{"compound": "β-Si3N4", "system": "Au at the Si position", "method": "DD-RSH-CAM", "transition level above valence band (+1/0) [eV]": 1.07, "transition level below conduction band (+1/0) [eV]": 5.85, "transition level above valence band (0/-1) [eV]": 1.85, "transition level below conduction band (0/-1) [eV]": 5.07, "transition level above valence band (-1/-2) [eV]": 2.75, "transition level below conduction band (-1/-2) [eV]": 4.16}